| Compound | Space group | Functional | Result |
|---|---|---|---|
| rhombohedral BaBiO3 | R-3 | r2SCAN+rVV10 | volume of the conventional unit cell (hexagonal axes, 30 atoms) 491.8 Å³ |
| rhombohedral Bi4Ba3KO12 | R-3m, rhombohedral | DFT-r2SCAN | volume of the conventional unit cell (hexagonal axes, Z = 3) 970.2 Å³; volume per atom 16.17 Å³ |
| 1T-Ta2CS2 | P-3m1 | r2SCAN+rVV10 | volume of the conventional unit cell 80.10 Å³; number of formula units Z 1 |
| rhombohedral Sc2N | R-3m, rhombohedral | DFT-r2SCAN | volume of the conventional unit cell (hexagonal axes, Z = 3) 143.5 Å³; volume per atom 15.95 Å³ |
| orthorhombic GeSc2Se2Te2 | Imm2, orthorhombic | PET-MAD-S 1.6 (machine-learned potential) | volume of the conventional unit cell 375.8 Å³; number of atoms in the cell 14; volume per atom 26.85 Å³ |
| monoclinic V2Eu3O8 | C2, monoclinic | DFT-r2SCAN | volume of the conventional unit cell 354.1 Å³; number of formula units Z 2 |
| orthorhombic antimony trioxide | P212121, orthorhombic | DFT-r2SCAN | volume of the conventional unit cell 693.6 Å³; number of formula units Z 8 |
| monoclinic CrBiGeO5 | C2/c, monoclinic | r2SCAN+U+rVV10 | volume of the conventional unit cell 388.8 Å³; number of atoms in the cell 32 |
| monoclinic C5H8N4O4 | Cc, monoclinic | r2SCAN+rVV10 | volume of the conventional unit cell 750.1 Å³; number of formula units Z 4 |
| orthorhombic Ca4NSbTe | Cmcm, orthorhombic | DFT-r2SCAN | volume of the conventional unit cell (Z = 4) 730.0 Å³; volume per atom 26.07 Å³ |
| LaBiAl2O6 | R32 | r2SCAN+D3(BJ)-ATM | volume of the conventional unit cell (hexagonal axes) 323.0 Å³; number of atoms in the cell 30 |
| orthorhombic Mn2NiP3O9F3 | Cmc21, orthorhombic | r2SCAN+rVV10 | volume of the conventional unit cell (72 atoms) 839.5 Å³ |
| monoclinic InAgAu4 | C2/m, monoclinic | DFT-PBEsol | volume of the conventional unit cell 210.5 Å³; number of formula units Z 2 |
| tetragonal CdZnRu4Y6 | P4/mmm, tetragonal | PET-MAD-S 1.6 (machine-learned potential) | volume of the conventional unit cell (24 atoms) 506.3 Å³ |
| orthorhombic Li2ZnSiS4 | Pmn21, orthorhombic | SevenNet-l3i5 (machine-learned potential) | volume of the conventional unit cell 316.6 Å³; number of formula units Z 2 |
| rhombohedral Ga2SnCdLi2 | R3m, rhombohedral | MACE-MPA-0 (machine-learned potential) | volume of the conventional unit cell (hexagonal axes, 18 atoms) 388.8 Å³ |
| cubic NbTlF6 | Fm-3m, cubic | DFT-r2SCAN | volume of the conventional unit cell (32 atoms) 836.8 Å³ |
| monoclinic Ga5Au3Na | C2, monoclinic | DFT-r2SCAN | volume of the conventional unit cell 386.6 Å³; number of formula units Z 2 |
| gamma-sodium aluminate | - | DFT-r2SCAN | volume of the conventional unit cell 198.7 Å³; number of atoms in the cell 16; volume per atom 12.42 Å³ |
| tetragonal Ni2ZrGe2 | I4/mmm, tetragonal | DFT-r2SCAN | volume of the conventional unit cell (10 atoms) 146.5 Å³ |
| ZrTiO2 | P321 | DFT-r2SCAN | volume of the conventional unit cell (12 atoms) 139.8 Å³ |
| D022 VAl3 | I4/mmm | PET-OMat-S (machine-learned potential) | volume of the conventional unit cell (8 atoms) 117.7 Å³ |
| Sn4Ge9Si3 | P3m1 | PW91 | volume of the conventional unit cell 420.9 Å³; number of atoms in the cell 16 |
| NaCl-type lanthanum monosulfide | - | DFT-PBEsol | volume of the conventional unit cell 195.7 Å³; number of formula units Z 4 |